Calculated properties

rhombohedral Dy2AuAl6Si4 (R-3m, #166) by r2SCAN → N(E$_F$) with SOC 0.22 per eV per atom
LaO$_5$RuSi (No. 2) by r2SCAN → largest site-resolved magnetic moment 0.45 Bohr magnetons, volume magnetization μ$_{0M}$ 0.00 T, FM stabilisation energy against the most favourable competing order -64 meV per magnetic atom
Cr3Ta8O24 (Pmm2) by r2SCAN+U → magnetization M 0.08 μ_B/atom
Al$_5$Co$_6$Y$_7$ (No. 12) by r2SCAN → K$_0$ 83 GPa
B$_2$Ge$_2$O$_8$Sr (No. 62) by r2SCAN → E$_f$ -2.42 eV per atom
PrSF (001) on top of indium phosphide (100), fit 2 by r2SCAN+rVV10 → ideal work of separation (W$_{sep}$) 1.16 J m⁻², shortest nearest-neighbour distance across the interface 2.74 Å, interfacial dipole shift 0.0952 eV
Mg4SnSiO8 (P3m1) by PBEsol → atomic volume 11.3 Å3/atom
rhombohedral indium monoselenide (0001)/BaO$_2$H$_2$ (001) heterojunction by r2SCAN+rVV10 with HSE06 band edges → valence band step from BaO$_2$H$_2$ to InSe 0.334 eV, conduction band step from BaO$_2$H$_2$ to InSe -5.02 eV
amorphous Ti43Sr23Mg20Hf14 oxide by r2SCAN+rVV10 (remark: a learned potential made the glass) → volumetric mass density 4.773 g cm⁻³, Young modulus 96.554 GPa, average cation coordination number 5.843, mean bond length 2.162 Å, formation energy per atom -3.359 eV per atom
Ag$_2$AlInTe$_4$ (No. 82), silver-on-indium antisite, under the most favorable growth conditions for the defect by r2SCAN+rVV10 with HSE06 band edges (remark: further charges may be stable) → midgap formation energy 0.57 eV
scheelite SrWO4 (I41/a), +1.6% uniaxial strain along [110] by AM05 → calculated E$_g$^dir 4.389 eV
MgB2C2 (Cmce), electrons by HSE06 with spin–orbit coupling → 300 K Seebeck coefficient when doped to 1e+18 carriers per cubic centimeter -541 uV/K, 300 K Seebeck coefficient when doped to 1e+19 carriers per cubic centimeter -345 uV/K, 300 K Seebeck coefficient when doped to 1e+20 carriers per cubic centimeter -164 uV/K, 300 K Seebeck coefficient when doped to 1e+21 carriers per cubic centimeter -75 uV/K
Cu$_2$GaInSe$_4$ (No. 82) by r2SCAN shifted to the HSE06 gap → calculated onset–gap separation (E$_{onset}$ − E$_{gap}$) 0.03 eV, direct absorption onset at α = 10 μm⁻¹ 2.29 eV, α at 589 nm (direct transitions only) 8.2 per μm, ideal solar cell efficiency η (thickness L = 0.5 μm, direct absorption) 31.5 %
Cd$_3$STe$_2$ (No. 156) by r2SCAN → shear modulus μ 15 GPa, Young modulus 40 GPa
2H-NbSe$_2$, (0001) slab, top layer Se, then Nb by r2SCAN+rVV10 → E$_{cleav}$ 23.1 meV/Å^2, scalar surface stress ½ Tr f (positive if tensile) 0.0 N/m
Na2Li3AuO4 (C2/m) by r2SCAN → Bader partial charge averaged over Na sites 0.85 e, Bader partial charge averaged over Li sites 0.89 e, Bader partial charge averaged over Au sites 0.91 e, Bader partial charge averaged over O sites -1.32 e